## tetragonal HgZnPb2As4 [I-4]
r2SCAN meta-GGA results
unit cell volume (16 atoms): 453.6 Å³

## hexagonal CaAuBi [P6_3mc]
r2SCAN meta-GGA results
unit cell volume (12 atoms): 323.5 Å³

## cubic MgIr [Pm-3m]
r2SCAN+rVV10 results
unit cell volume (Z = 1): 29.20 Å³

## tetragonal MgLa2Cu3Al4 [P-4m2]
r2SCAN meta-GGA results
unit cell volume (10 atoms): 198.7 Å³

## TlLa15AcIr15O48 [P1]
r2SCANh results
unit cell volume: 1025 Å³
number of formula units Z: 1
volume per atom: 12.81 Å³

## trigonal Cs2LiRuI6 [P-3m1]
r2SCAN+rVV10 results
unit cell volume: 377.1 Å³
number of atoms in the cell: 10

## trigonal In4NAs2Bi [P3m1]
BEEF-vdW results
unit cell volume (8 atoms): 231.0 Å³
volume per atom: 28.87 Å³

## cubic Gd4Mg3Ag9 [Pm-3m]
GGA-PBE results
unit cell volume (16 atoms): 350.6 Å³